Simulation summary

Task: estimate the r2SCAN+rVV10 result for C13H10BrN3O (P-1, #2).
Answer: energy above the convex hull 238 meV/atom, atomisation energy per atom 5.17 eV atom⁻¹ and density 1.80 g/cc

Q: What does r2SCAN give for VSr3O6 (Cmc21, #36)?
A: The energy above the convex hull is 79 meV/atom, the atomisation energy per atom is 5.58 eV atom⁻¹ and the density is 4.08 g/cc.

Task: estimate the r2SCAN+rVV10 result for EuInBr3 (Cmcm).
Answer: energy above the convex hull 42 meV/atom, atomisation energy per atom 3.56 eV atom⁻¹ and density 4.98 g/cc

Task: estimate the r2SCAN+rVV10 result for U2Tl3RbS6 (C2/m, #12).
Answer: energy above the convex hull 46 meV/atom, atomisation energy per atom 4.45 eV atom⁻¹, density 6.66 g/cc and ΔHf (incl. SOC) -1.215 eV atom⁻¹

Task: estimate the r2SCAN result for ZnCaSi2O6 (C2/c, #15).
Answer: energy above the convex hull 33 meV/atom, atomisation energy per atom 5.84 eV atom⁻¹ and density 3.44 g/cc

Task: estimate the r2SCAN result for Nb2Ca2O7 (C2/m, #12).
Answer: energy above the convex hull 30 meV/atom, atomisation energy per atom 6.53 eV atom⁻¹ and density 3.57 g/cc
In the lab, Nb2Ca2O7 (P21) shows a density of 4.39 g/cm³.

Task: estimate the r2SCAN+rVV10 result for C18H10BrFNNiS10 (P1, #1).
Answer: energy above the convex hull 264 meV/atom, atomisation energy per atom 4.85 eV atom⁻¹ and density 1.99 g/cc

Q: What does r2SCAN+rVV10 give for K2Ga2Se3 (C2/m)?
A: The energy above the convex hull is 0.0 meV/atom, the atomisation energy per atom is 3.37 eV atom⁻¹ and the density is 3.92 g/cc.

Q: What does r2SCAN give for YBaKSi2O7 (P21/c, #14)?
A: The energy above the convex hull is 0.0 meV/atom, the atomisation energy per atom is 6.27 eV atom⁻¹ and the density is 4.05 g/cc.

Q: What does r2SCAN+U give for Sr2MnGe2O7 (P-421m)?
A: The energy above the convex hull is 0.0 meV/atom and the density is 4.42 g/cc.

Task: estimate the r2SCAN+rVV10 result for C12H12CdI2N2 (C2/c, #15).
Answer: energy above the convex hull 136 meV/atom, atomisation energy per atom 4.76 eV atom⁻¹, density 2.58 g/cc and ΔHf (incl. SOC) -0.130 eV atom⁻¹

Q: What does r2SCAN+rVV10 give for InCs3P2 (P-1, #2)?
A: The energy above the convex hull is 0.0 meV/atom, the atomisation energy per atom is 2.56 eV atom⁻¹ and the density is 4.25 g/cc.

Q: What does r2SCAN+rVV10 give for TmPm2K3Se6 (C2/m, #12) (remark: 4f levels left out)?
A: The energy above the convex hull is 4 meV/atom and the density is 4.97 g/cc.

Q: What does r2SCAN+rVV10 give for C11H16ClN5O2 (Cc)?
A: The energy above the convex hull is 246 meV/atom, the atomisation energy per atom is 4.56 eV atom⁻¹ and the density is 1.58 g/cc.

Task: estimate the r2SCAN result for TiY4Si2O9F6 (Cmcm, #63).
Answer: energy above the convex hull 0.0 meV/atom, atomisation energy per atom 6.64 eV atom⁻¹ and density 4.29 g/cc

Task: estimate the r2SCAN+rVV10 result for C12H13CuN3O8 (P-1, #2).
Answer: energy above the convex hull 275 meV/atom, atomisation energy per atom 4.85 eV atom⁻¹ and density 1.90 g/cc

Q: What does r2SCAN give for Li2O2 (P-62m, #189)?
A: The energy above the convex hull is 14 meV/atom, the atomisation energy per atom is 3.72 eV atom⁻¹ and the density is 2.37 g/cc.
When Li2O2 (hexagonal, P63/mmc) is measured, the density is 2.31 g/cm³ (298 K).

Task: estimate the r2SCAN+rVV10 result for C8H12N2O3 (P21).
Answer: energy above the convex hull 180 meV/atom, atomisation energy per atom 4.64 eV atom⁻¹ and density 1.62 g/cc

Q: What does r2SCAN give for SrCu4Sn (F-43m)?
A: The energy above the convex hull is 172 meV/atom, the atomisation energy per atom is 3.53 eV atom⁻¹, the density is 7.69 g/cc and the ΔHf (incl. SOC) is -0.092 eV atom⁻¹.

Q: What does r2SCAN+rVV10 give for NaGeVS3 (P21/m)?
A: The energy above the convex hull is 36 meV/atom, the atomisation energy per atom is 4.23 eV atom⁻¹ and the density is 3.36 g/cc.

Task: estimate the r2SCAN result for KVO6S (P212121, #19).
Answer: energy above the convex hull 0.0 meV/atom, atomisation energy per atom 4.92 eV atom⁻¹ and density 2.89 g/cc

Task: estimate the r2SCAN+rVV10 result for CuRb5P2 (P63/mmc, #194).
Answer: energy above the convex hull 0.0 meV/atom, atomisation energy per atom 2.28 eV atom⁻¹ and density 3.33 g/cc

Task: estimate the r2SCAN+U result for CrO(OH) (Pmn21).
Answer: energy above the convex hull 0.0 meV/atom and density 4.51 g/cc
In the lab, CrO(OH) (bracewellite, Pnma) shows a density of 4.286 g/cm³ (X-ray density).

Q: What does r2SCAN give for CoMg2NaH8 (P-3m1, #164)?
A: The energy above the convex hull is 32 meV/atom, the atomisation energy per atom is 2.58 eV atom⁻¹ and the density is 1.93 g/cc.

Q: What does r2SCAN+rVV10 give for TiGaBa2S5 (Cmc21, #36)?
A: The energy above the convex hull is 46 meV/atom, the atomisation energy per atom is 4.90 eV atom⁻¹ and the density is 4.20 g/cc.

Task: estimate the r2SCAN result for ZnTeO3 (Pnma).
Answer: energy above the convex hull 78 meV/atom, atomisation energy per atom 3.70 eV atom⁻¹, density 5.76 g/cc and ΔHf (incl. SOC) -1.239 eV atom⁻¹
In the lab, ZnTeO3 (Pbca) shows a density of 5.31 g/cm³ (experimental, not X-ray density) and a formation enthalpy of -717.4 kJ/mol (crystalline).

Q: What does r2SCAN+U+rVV10 give for MoTlHBr6 (C2, #5)?
A: The energy above the convex hull is 69 meV/atom, the density is 4.84 g/cc and the ΔHf (incl. SOC) is -0.610 eV atom⁻¹.

Q: What does r2SCAN+U give for KZnPuBr6 (P-31c)?
A: The energy above the convex hull is 57 meV/atom and the density is 4.36 g/cc.

Q: What does r2SCAN+U give for Mg14CoMnO16 (Pmmm)?
A: The energy above the convex hull is 8 meV/atom and the density is 3.90 g/cc.

Task: estimate the r2SCAN result for Mo3ThRb2O12 (C2/c, #15).
Answer: energy above the convex hull 0.0 meV/atom, atomisation energy per atom 5.81 eV atom⁻¹, density 4.93 g/cc and ΔHf (incl. SOC) -2.562 eV atom⁻¹
Measurements on Mo3ThRb2O12 (monoclinic) find a density of 4.99 g/cm³ (single crystal).

Q: What does r2SCAN give for K2CaSi2O8C (P6322, #182)?
A: The energy above the convex hull is 0.0 meV/atom, the atomisation energy per atom is 5.77 eV atom⁻¹ and the density is 2.66 g/cc.

Task: estimate the r2SCAN+rVV10 result for ScLuS2Br2 (Pmm2, #25).
Answer: energy above the convex hull 8 meV/atom, atomisation energy per atom 5.15 eV atom⁻¹ and density 4.64 g/cc